[r2SCAN+rVV10] CoGa (110) with a Re (0001) overlayer: work of separation W_sep = 4.15 J/m^2, minimum distance across the interface d_min = 2.46 Å, work function of Re minus that of CoGa = -0.0367 eV
[r2SCAN-L] InNaSe2 (R3m, rhombohedral): calculated bandgap = 1.4 eV
[r2SCAN+rVV10] F-43m BAs(110) on R-3 ZnPtF6(01-12): work of separation W_sep = 0.83 J/m^2, minimum distance across the interface d_min = 1.36 Å, interface dipole = -2.59 eV
[r2SCAN] AlAgP2S6 (Fdd2, orthorhombic) (remark: without LO-TO splitting): highest optical phonon frequency at Γ = 615 cm-1
[r2SCAN+rVV10 with HSE06 band edges] Bi4Ge3O12 (110)/Bi4Si3O12 (110) junction: VBO (Bi4Ge3O12 relative to Bi4Si3O12) = 0.28 eV
[r2SCAN+rVV10] PuK3Sb2Se6 (C2/m, monoclinic): occupied Sb 5s band centre relative to the VBM = -8.19 eV, Sb 5p electron count per atom (filled states) = 2.3, Se 4p electron count per atom (filled states) = 4.7, occupied Se 4p band centre relative to the VBM = -2.44 eV
[r2SCAN] NbTaN (P4/nmm, tetragonal): lowest zone-center optical phonon frequency (negative if imaginary) = 99.55 cm-1
[r2SCAN with spin–orbit coupling] Ta2La2CaN6 (I4/mmm, tetragonal), mobile electrons (remark: The undoped crystal's own electrons and holes change the coefficient by 10 μV/K or more up to 10¹⁹ per cm³ at 600 K and up to 10¹⁹ at 900 K, and the second set's often at heavier doping and lower temperature too. Those values hang on the gap, and on giving electrons and holes the same relaxation time. r2SCAN usually makes a gap too narrow. HSE06 gives these bands a gap of 0.78 eV): Seebeck coefficient S at T = 600 K and doping concentration 1e+18 cm⁻³ = -215 uV/K, Seebeck coefficient S at T = 600 K and doping concentration 1e+19 cm⁻³ = -276 uV/K, Seebeck coefficient S at T = 600 K and doping concentration 1e+20 cm⁻³ = -144 uV/K, Seebeck coefficient S at T = 600 K and doping concentration 1e+21 cm⁻³ = -51 uV/K
[r2SCAN] Sc4MgZnAl2 (R-3m): K0 = 74 GPa
[r2SCAN] olivine-type Mg2GeS4: Mg RMS displacement per axis at 0 K = 0.061 Å, Ge RMS displacement per axis at 0 K = 0.041 Å, S RMS displacement per axis at 0 K = 0.052 Å
[HSE06 with spin–orbit coupling] GaAs0.5625P0.4375/Al0.375Ga0.625As0.6875P0.3125 on GaAs0.4375P0.5625(110): CBO (Al0.375Ga0.625As0.6875P0.3125 relative to GaAs0.5625P0.4375) = -0.210 eV, VBO (GaAs0.5625P0.4375 relative to Al0.375Ga0.625As0.6875P0.3125) = 0.113 eV, calculated energy gap of GaAs0.5625P0.4375 = 1.94 eV, calculated energy gap of Al0.375Ga0.625As0.6875P0.3125 = 1.84 eV
[HSE06] CsSr(CO3)2 (C2/c): size of the largest magnetic moment inside any oxygen atomic sphere = 0.12 Bohr magnetons